Calculated properties

We ran r²SCAN on tetragonal BaNi2As2 (space group I4/mmm) and found that its mean Ba Bader volume is 26.1 Å³, its mean Ni Bader volume is 13.6 Å³ and its mean As Bader volume is 23.6 Å³. We ran r²SCAN on RbCd2F5 (space group Immm) and found that its mean Rb Bader volume is 23.4 Å³, its mean Cd Bader volume is 13.8 Å³ and its mean F Bader volume is 13.9 Å³. We ran r²SCAN on tetragonal Sc2Zr2CBi2 (space group I4/mmm) and found that its mean Sc Bader volume is 13.2 Å³, its mean Zr Bader volume is 15.9 Å³, its mean C Bader volume is 15.0 Å³ and its mean Bi Bader volume is 41.1 Å³. When Ca2AuZn5 (space group Cmcm) is calculated with r²SCAN, the mean Ca Bader volume is 14.2 Å³, the mean Au Bader volume is 33.4 Å³ and the mean Zn Bader volume is 19.0 Å³. When orthorhombic Ir2CuAl8 (space group Immm) is calculated with r²SCAN, the mean Ir Bader volume is 37.5 Å³, the mean Cu Bader volume is 15.7 Å³ and the mean Al Bader volume is 9.2 Å³. When CrTcF6 (space group C2/m) is calculated with r2SCAN+U, the mean Cr Bader volume is 7.7 Å³, the mean Tc Bader volume is 12.2 Å³ and the mean F Bader volume is 14.1 Å³. When monoclinic Zr5O2N5 (space group C2/m) is calculated with r²SCAN, the mean Zr Bader volume is 10.7 Å³, the mean O Bader volume is 12.1 Å³ and the mean N Bader volume is 13.2 Å³. We ran r²SCAN on tetragonal Ca5Cu2Au (space group I4/mcm) and found that its mean Ca Bader volume is 17.2 Å³, its mean Cu Bader volume is 35.3 Å³ and its mean Au Bader volume is 56.9 Å³. We ran r2SCAN+rVV10 on triclinic C30H22Fe2N4O4 (space group P-1) and found that its mean N Bader volume is 15.5 Å³, its mean H Bader volume is 6.4 Å³, its mean Fe Bader volume is 10.2 Å³, its mean C Bader volume is 9.8 Å³ and its mean O Bader volume is 18.4 Å³. We ran r²SCAN on La4ZnSi3 (space group Pmm2) and found that its mean La Bader volume is 26.3 Å³, its mean Zn Bader volume is 24.2 Å³ and its mean Si Bader volume is 27.5 Å³. We ran r²SCAN on Au5Ge (space group C2) and found that its mean Au Bader volume is 18.1 Å³ and its mean Ge Bader volume is 15.0 Å³. When monoclinic SrGa7 (space group C2/m) is calculated with r²SCAN, the mean Sr Bader volume is 20.9 Å³ and the mean Ga Bader volume is 21.1 Å³. When orthorhombic Y6RhIr5 (space group Cmmm) is calculated with r²SCAN, the mean Y Bader volume is 13.8 Å³, the mean Rh Bader volume is 23.8 Å³ and the mean Ir Bader volume is 26.6 Å³. When tetragonal BaZnGa3 (space group I4mm) is calculated with r²SCAN, the mean Ba Bader volume is 26.0 Å³, the mean Zn Bader volume is 19.2 Å³ and the mean Ga Bader volume is 21.7 Å³. We ran r²SCAN on η-AuSn4 (space group Ccce) and found that its mean Au Bader volume is 24.6 Å³ and its mean Sn Bader volume is 25.7 Å³. We ran r²SCAN on rhombohedral Zr2CTe (space group R3m) and found that its mean Zr Bader volume is 14.0 Å³, its mean C Bader volume is 15.9 Å³ and its mean Te Bader volume is 28.9 Å³. We ran r²SCAN on tetragonal Sr2CuZn4Ga3 (space group P-4m2) and found that its mean Sr Bader volume is 19.0 Å³, its mean Cu Bader volume is 18.2 Å³, its mean Zn Bader volume is 18.9 Å³ and its mean Ga Bader volume is 22.1 Å³. We ran r²SCAN on eta-W4Ni2C and found that its mean W Bader volume is 14.2 Å³, its mean Ni Bader volume is 11.3 Å³ and its mean C Bader volume is 9.4 Å³. We ran r²SCAN on tetragonal BaMgPt2Zn (space group I-4m2) and found that its mean Ba Bader volume is 24.6 Å³, its mean Mg Bader volume is 6.4 Å³, its mean Pt Bader volume is 30.5 Å³ and its mean Zn Bader volume is 16.2 Å³. When monoclinic CoRh6Pt2 (space group C2/m) is calculated with r²SCAN, the mean Co Bader volume is 9.9 Å³, the mean Rh Bader volume is 13.8 Å³ and the mean Pt Bader volume is 16.1 Å³. When rhombohedral ZnSn(BO3)2 (space group R-3) is calculated with r²SCAN, the mean Zn Bader volume is 8.8 Å³, the mean Sn Bader volume is 9.7 Å³, the mean B Bader volume is 1.5 Å³ and the mean O Bader volume is 12.5 Å³. When C4H4N4O2 (space group Pccn) is calculated with r2SCAN+rVV10, the mean C Bader volume is 8.0 Å³, the mean H Bader volume is 4.0 Å³, the mean O Bader volume is 14.4 Å³ and the mean N Bader volume is 14.5 Å³. When triclinic Li2CaCeBr8 (space group P-1) is calculated with r2SCAN+rVV10, the mean Li Bader volume is 3.9 Å³, the mean Ca Bader volume is 13.9 Å³, the mean Ce Bader volume is 18.8 Å³ and the mean Br Bader volume is 41.0 Å³. We ran r²SCAN on orthorhombic Ag5Au2Zn (space group Pbam) and found that its mean Ag Bader volume is 16.4 Å³, its mean Au Bader volume is 20.1 Å³ and its mean Zn Bader volume is 12.8 Å³.